When hexagonal Pr3Ga3Ge2O10S3 [P-62c] is calculated with r2SCAN, the volume of the unit cell is 656.0 Å³, the number of atoms in the cell is 42 and the volume per atom is 15.62 Å³. We ran HSE06 on tetragonal SrMg2As2 [I4/mmm] and found that its volume of the unit cell (Z = 2) is 243.2 Å³. We ran PET-OMat-S (machine-learned potential) on cubic MgAuCuSn [F-43m] and found that its volume of the unit cell (16 atoms) is 294.1 Å³. When tetragonal CaLa2Cu2O6 [I4/mmm] is calculated with PBEsol, the volume of the unit cell (22 atoms) is 275.0 Å³. When LiInSe2 [I4/mcm] is calculated with CHGNet 0.3.0 (machine-learned potential), the volume of the unit cell (Z = 4) is 376.7 Å³ and the volume per atom is 23.55 Å³. When monoclinic GeTeSe [P2/m] is calculated with r²SCAN+rVV10, the volume of the unit cell is 183.3 Å³ and the number of atoms in the cell is 6. When tetragonal K2AgOBr [P4/mmm] is calculated with r2SCAN, the volume of the unit cell is 122.9 Å³, the number of atoms in the cell is 5 and the volume per atom is 24.58 Å³. When hexagonal Ta2NbN3 [P-6m2] is calculated with PBE, the volume of the unit cell (Z = 2) is 131.0 Å³.